Calculated properties

Ni3Al9Si (space group P63/mmc)
functional: r2SCAN
V/N: 14 A^3/atom